DFT results

formula  space group  method  cell volume V [Å³]  number of formula units Z  volume per atom [Å³]
NaGaTe2  I4/mcm, #140  r2SCAN  465.4  4  29.09